crystal; space group; theory; bulk modulus [GPa]
Pt3Ni4Co; P4/mmm; r2SCAN; 230
Ca3Na2Br6Cl2; R-3m; r²SCAN+rVV10; 19
La3Ti3Al2C2; Fmmm; HSE06; 90
BiIn2As; P-4m2; r²SCAN+rVV10; 47
Cr7NiN8; P4/mmm; r2SCAN; 267
Ba2Li2O3; I4/mmm; r2SCAN; 40
ScGdS3; Pnma; r2SCAN; 80
Ga2Ni2CoGe; Cmmm; r2SCAN; 156